DFT results

* Ti3PbC2 (space group P63/mmc): DFT-r2SCAN net moment per formula unit 0.00 μB
* hexagonal Gd2Au2GaP (space group P-6m2): DFT-r2SCAN (remark: another spin order may be lower) net moment per formula unit 14.55 μB
* BiCuVO5 (space group P21/c): r²SCAN+rVV10 (remark: the magnetic order is undecided) net moment per formula unit 1.00 μB
* monoclinic (Cl2O)(Cl2)2·H2O (space group P21): r²SCAN+D4 net moment per formula unit 0.00 μB
* B2 RhGa (space group Pm-3m): revTPSS net moment per formula unit 0.00 μB
* CuCo2FeO5 (space group Cm): r²SCAN+U net moment per formula unit 0.00 μB
* tetragonal Fe3GaAl2 (space group P4/mmm): AM05 (remark: doubtful: the cell isn't fully relaxed; other calculations of this phase find no net moment) net moment per formula unit 1.24 μB
* SrRu2O6 (space group P63/mcm): DFT-r2SCAN net moment per formula unit 0.00 μB
* monoclinic KTlBa5Nb8O26 (space group Cm): DFT-r2SCAN net moment per formula unit 0.00 μB
* orthorhombic RbAu3S2 (space group Cmcm): r²SCAN+rVV10 net moment per formula unit 0.00 μB
* NbMnGa (space group I4mm): WC (remark: doubtful) net moment per formula unit 0.00 μB
* triclinic C10H8Cl4CuN2 (space group P-1): r²SCAN+rVV10 net moment per formula unit 0.00 μB
* orthorhombic Gd6Co2Sn (space group Immm): DFT-PBE net moment per formula unit 43.18 μB
* orthorhombic Ce2SnS5 (space group Pbam): DFT-PBEsol net moment per formula unit 1.38 μB
* monoclinic PTeSe3 (space group P21/m): r²SCAN+rVV10 net moment per formula unit 0.00 μB
* tetragonal BaSrRu2O6 (space group P4/mmm): optB86b-vdW net moment per formula unit 3.59 μB
* trigonal Mg2NiO3 (space group P-3m1): DFT-PBEsol net moment per formula unit 2.00 μB
* Na2MnP (space group P4/nmm): DFT-r2SCAN net moment per formula unit 0.00 μB
* CrVO4 (space group C2): DFT-r2SCAN net moment per formula unit 3.0 μB
* LuRhPdBi (space group F-43m): DFT-r2SCAN net moment per formula unit 0.00 μB
* tetragonal MgInAlS4 (space group I-4): DFT-PBE net moment per formula unit 0.00 μB
* cubic AgIn (space group Pm-3m): r²SCAN+rVV10 net moment per formula unit 0.00 μB
* ZrTi2O (space group Cmmm): DFT-r2SCAN net moment per formula unit 0.00 μB
* Ag2BiZn2AlTe2O12 (space group I41/acd): DFT-r2SCAN net moment per formula unit 0.00 μB
* tetragonal EuHBr (space group P4/nmm): HISS net moment per formula unit 7.00 μB
* tetragonal Li5GaS4 (space group P-42m): r²SCANh net moment per formula unit 0.00 μB
* trigonal SrCoGaO6 (space group P312): DFT-PBEsol (remark: doubtful: two programs disagree under PBEsol; another spin order may be lower) net moment per formula unit 4.00 μB
* tetragonal Mn5GaB2 (space group I4/mcm): DFT-r2SCAN net moment per formula unit 10.31 μB
* monoclinic Sr3Ga2P4 (space group C2/c): DFT-r2SCAN net moment per formula unit 0.00 μB
* NbV2MoSe6 (space group R3): PW91 (remark: doubtful; another spin order may be lower) net moment per formula unit 1.95 μB
* monoclinic SOF2 (space group P21): r²SCAN+rVV10 net moment per formula unit 0.00 μB
* orthorhombic LuInO3 (space group Ibca): DFT-r2SCAN net moment per formula unit 0.00 μB